Simulation summary

r²SCAN gives Co3Si5Sb in P-3m1 a mass that the first step takes up as Cu of 115.8 %.